DFT results

Q: What does r²SCAN give for monoclinic YbCuW2O8 (P2/c, no. 13) (600 K)?
A: The median free path (heat carriers) is 2.7 nm, the median speed (heat carriers) is 1.9 km/s and the median lifetime (heat carriers) is 1.6 ps.

Q: What does r2SCAN+U+rVV10 give for orthorhombic TiOBr (Pmmn, no. 59) (600 K)?
A: The median free path (heat carriers) is 6.6 nm, the median speed (heat carriers) is 2.9 km/s and the median lifetime (heat carriers) is 2.7 ps.

Task: estimate the r2SCAN+U result for monoclinic SrMo3O6(PO4)2 (P2_1/m, no. 11) (300 K).
Answer: median free path (heat carriers) 15 nm, median speed (heat carriers) 2.5 km/s and median lifetime (heat carriers) 5.6 ps

Q: What does r²SCAN give for cubic Ba4Cu3SnO9 (Pm-3n, no. 223) (600 K)?
A: The median free path (heat carriers) is 11 nm, the median speed (heat carriers) is 2.7 km/s and the median lifetime (heat carriers) is 3.2 ps.

Task: estimate the r²SCAN result for monoclinic HfNF (P2_1/c, no. 14) (300 K).
Answer: median free path (heat carriers) 7.7 nm, median speed (heat carriers) 3.3 km/s and median lifetime (heat carriers) 3.4 ps

Task: estimate the r²SCAN result for rhombohedral Mn2InCr3Se8 (R-3m, no. 166) (600 K).
Answer: median free path (heat carriers) 49 nm, median speed (heat carriers) 2.2 km/s and median lifetime (heat carriers) 19 ps

Task: estimate the r2SCAN+U result for trigonal ZnNiMnF6 (P-31c, no. 163) (300 K).
Answer: median free path (heat carriers) 27 nm, median speed (heat carriers) 2.6 km/s and median lifetime (heat carriers) 8.8 ps

Task: estimate the r²SCAN result for hexagonal Sc5Ge3 (P6_3/mcm, no. 193) (600 K).
Answer: median free path (heat carriers) 17 nm, median speed (heat carriers) 3.4 km/s and median lifetime (heat carriers) 4.5 ps

Q: What does r²SCAN give for orthorhombic Cu2O3 (Fdd2, no. 43) (600 K)?
A: The median free path (heat carriers) is 36 nm, the median speed (heat carriers) is 3.3 km/s and the median lifetime (heat carriers) is 9.4 ps.

Q: What does r2SCAN+U give for tetragonal CuCoCrO4 (P4_122, no. 91) (300 K)?
A: The median free path (heat carriers) is 48 nm, the median speed (heat carriers) is 3.7 km/s and the median lifetime (heat carriers) is 14 ps.

Task: estimate the r²SCAN result for cubic Ba2BiAlO6 (Fm-3m, no. 225) (300 K).
Answer: median free path (heat carriers) 18 nm, median speed (heat carriers) 3.2 km/s and median lifetime (heat carriers) 6.8 ps

Q: What does r2SCAN+rVV10 give for orthorhombic Ag2ScAlSe4 (Pmn2_1, no. 31) (300 K)?
A: The median free path (heat carriers) is 2.6 nm, the median speed (heat carriers) is 1.1 km/s and the median lifetime (heat carriers) is 2.8 ps.

Q: What does r²SCAN give for Co4MnSe8 (F-43m) (at 600 K)?
A: The median free path (heat carriers) is 40 nm, the median speed (heat carriers) is 2.1 km/s and the median lifetime (heat carriers) is 19 ps.

Q: What does r2SCAN+U give for rhombohedral MgMnGa2O6 (R3, no. 146) (600 K)?
A: The median free path (heat carriers) is 30 nm, the median speed (heat carriers) is 4.2 km/s and the median lifetime (heat carriers) is 5.6 ps.

Q: What does r²SCAN give for monoclinic CaGeO3 (C2/c, no. 15) (600 K)?
A: The median free path (heat carriers) is 7.7 nm, the median speed (heat carriers) is 3.0 km/s and the median lifetime (heat carriers) is 2.4 ps.

Q: What does r²SCAN give for orthorhombic Li2B2S5 (Cmcm, no. 63) (300 K)?
A: The median free path (heat carriers) is 19 nm, the median speed (heat carriers) is 2.1 km/s and the median lifetime (heat carriers) is 8.4 ps.

Task: estimate the r2SCAN+rVV10 result for rhombohedral KGdS2 (R-3m, no. 166) (300 K).
Answer: median free path (heat carriers) 25 nm, median speed (heat carriers) 2.2 km/s and median lifetime (heat carriers) 11 ps

Q: What does r2SCAN+U give for tetragonal MgV4O9 (P4/n, no. 85) (300 K)?
A: The median free path (heat carriers) is 1.5 nm, the median speed (heat carriers) is 2.2 km/s and the median lifetime (heat carriers) is 0.72 ps.

Task: estimate the r2SCAN+rVV10 result for hexagonal CdS (300 K).
Answer: median free path (heat carriers) 88 nm, median speed (heat carriers) 1.7 km/s and median lifetime (heat carriers) 41 ps

Task: estimate the r²SCAN result for monoclinic La4N2S3 (C2/c, no. 15) (300 K).
Answer: median free path (heat carriers) 29 nm, median speed (heat carriers) 2.6 km/s and median lifetime (heat carriers) 11 ps

Task: estimate the r²SCAN result for tetragonal La2Zr2O5S2 (I4/mmm, no. 139) (600 K).
Answer: median free path (heat carriers) 24 nm, median speed (heat carriers) 3.0 km/s and median lifetime (heat carriers) 7.4 ps

Q: What does r2SCAN+U give for monoclinic VP2O7 (C2/c, no. 15) (600 K)?
A: The median free path (heat carriers) is 13 nm, the median speed (heat carriers) is 3.2 km/s and the median lifetime (heat carriers) is 4.1 ps.

Q: What does r²SCAN give for D022 TiAl3 (600 K)?
A: The median free path (heat carriers) is 15 nm, the median speed (heat carriers) is 3.8 km/s and the median lifetime (heat carriers) is 4.0 ps.

Task: estimate the r²SCAN result for CuRhAsO6 (P-31c) (at 300 K).
Answer: median free path (heat carriers) 20 nm, median speed (heat carriers) 3.6 km/s and median lifetime (heat carriers) 4.9 ps

Task: estimate the r2SCAN+rVV10 result for orthorhombic Y2Se3 (Fddd, no. 70) (300 K).
Answer: median free path (heat carriers) 56 nm, median speed (heat carriers) 2.1 km/s and median lifetime (heat carriers) 23 ps

Task: estimate the r²SCAN result for triclinic BaGa2SiS6 (P1, no. 1) (300 K).
Answer: median free path (heat carriers) 20 nm, median speed (heat carriers) 2.1 km/s and median lifetime (heat carriers) 8.2 ps

Q: What does r2SCAN+U give for tetragonal Mg6ZnCoO8 (P4/mmm, no. 123) (300 K)?
A: The median free path (heat carriers) is 170 nm, the median speed (heat carriers) is 5.2 km/s and the median lifetime (heat carriers) is 35 ps.

Q: What does r2SCAN+U give for BaMn(BO3)2 (R-3) (at 300 K)?
A: The median free path (heat carriers) is 37 nm, the median speed (heat carriers) is 3.1 km/s and the median lifetime (heat carriers) is 13 ps.

Task: estimate the r²SCAN result for trigonal YSiBO5 (P3_1, no. 144) (600 K).
Answer: median free path (heat carriers) 5.5 nm, median speed (heat carriers) 3.6 km/s and median lifetime (heat carriers) 1.7 ps

Q: What does r2SCAN+rVV10 give for tetragonal Ba5Sb3F (I4/mcm, no. 140) (300 K)?
A: The median free path (heat carriers) is 5.8 nm, the median speed (heat carriers) is 1.4 km/s and the median lifetime (heat carriers) is 4.0 ps.

Task: estimate the r²SCAN result for tetragonal KLiS (P4/nmm, no. 129) (600 K).
Answer: median free path (heat carriers) 7.1 nm, median speed (heat carriers) 2.9 km/s and median lifetime (heat carriers) 2.1 ps

Q: What does r²SCAN give for triclinic ordered Ga1.75Al0.25O3 (P-1, no. 2) (600 K)?
A: The median free path (heat carriers) is 44 nm, the median speed (heat carriers) is 3.8 km/s and the median lifetime (heat carriers) is 9.1 ps.